{"compound": "C₁₄H₁₁N₃S₂", "space_group": "P-1", "method": "r²SCAN+rVV10 shifted to the HSE06 gap", "theoretical E_onset − E_g [eV]": 0.07, "threshold energy for direct absorption of 10 per micrometer [eV]": 1.84, "ideal solar conversion efficiency of a 0.5 micron thick PV cell without phonon-assisted absorption [%]": 25.0}
{"compound": "KPrSiSe₄", "space_group": "P2₁", "method": "r²SCAN+rVV10", "elastic modulus c46 [GPa]": -0.4}